Simulation summary

CuNa$_{2}$H$_{3}$ (#64) by r²SCAN → E$_{hull}$ 0.0 meV/atom, cohesive energy 2.40 eV per atom, mass density 2.62 g cm⁻³
Ca$_{5}$B$_{3}$O$_{9}$F (#8) by r²SCAN → wavenumber ν̃ of the most intense IR line 1257 cm^-1, intensity of the strongest IR band 3522 km/mol, total infrared absorption intensity 12328 km/mol, largest ω$_{LO}$ among the polar modes 1373 cm^-1
CaMg6Ga (Amm2) by r²SCAN → mean Bader charge on calcium atoms 1.19 e, mean Bader charge on gallium atoms -2.58 e
rhombohedral Ge$_{4}$As$_{2}$Te$_{7}$(0001)/triclinic In$_{4}$Sn$_{3}$O$_{12}$(001) heterojunction by r2SCAN+rVV10 with HSE06 band edges → VBO (Ge$_{4}$As$_{2}$Te$_{7}$ relative to In$_{4}$Sn$_{3}$O$_{12}$) 3.06 eV, CBO (Ge$_{4}$As$_{2}$Te$_{7}$ relative to In$_{4}$Sn$_{3}$O$_{12}$) 0.44 eV
YSbSe$_{3}$ (#11), Se$_\text{i}$, in the growth regime where the defect forms most readily by r2SCAN+rVV10 with HSE06 band edges (remark: further charges may be stable) → formation energy with the Fermi level at midgap 1.07 eV
amorphous Hf79Ba21 oxide by r²SCAN (remark: a learned potential made the glass) → static relative permittivity 17.4
ilmenite-type TiMgO$_{3}$ by r²SCAN → mass-specific heat capacity at room temperature 0.770 J/(g K)
Mn2NiPd5 (I4/mmm) by r²SCAN → ω$_{p}$ 5.72 eV, Fermi-surface rms average of v$_{F}$ 5.24 ×10⁵ m/s, ρλ 9.70 ×10⁻¹⁶ Ω m², minimum plasma energy ħω_p 5.69 eV, largest principal value of ω$_{p}$ 5.78 eV, electrical resistivity times electron mean free path (ρ·λ) for transport along the best axis 9.24 ×10⁻¹⁶ Ω m²
Fe$_{5}$P$_{4}$O$_{16}$ (#2) by r2SCAN+U (remark: the magnetic order is undecided) → magnetization M 0.08 μB per atom
GaBiCaB$_{2}$O$_{7}$ (#35), T = 600 K by r²SCAN → third- to second-order force ratio F$_{3}$/F$_{2}$ in percent at classical thermal displacements 18, percentage of the inverse lifetime of heat-carrying phonons due to four-phonon collisions 22, wave-like tunneling share of κ$_{L}$ in percent 52
V$_{4}$P$_{2}$N (#55) by r²SCAN → n(V 3d) per atom summed over filled states 3.9, vanadium 3d band centre (filled states only, Fermi level at zero) -2.51 eV, n(P 3p) per atom summed over filled states 3.6, phosphorus 3p band centre (filled states only, Fermi level at zero) -4.81 eV, n(N 2p) per atom summed over filled states 4.1, nitrogen 2p band centre (filled states only, Fermi level at zero) -6.41 eV
GaPt$_{3}$Ni (#63) by r²SCAN → J$_{s}$ 0.20 T, spin polarization P at the Fermi energy -35 %
Pt$_{9}$NiCo$_{2}$ (#123) by r²SCAN → J$_{s}$ 0.52 T, spin polarization P at the Fermi energy -18 %
Zn$_{2}$Ag$_{15}$Sr$_{2}$ (#166) by r²SCAN → electronic density of states at the Fermi level N(E$_{F}$) 0.33 per eV per atom
ZnCo$_{2}$Mo (#225) by r²SCAN → J$_{s}$ 0.48 T, spin polarization P at the Fermi energy 72 %
Ca2V3O8 (C2/m), +1.5% biaxial strain in the (001) plane, other dimensions held by HSE06 → magnetization M 0.23 μB per atom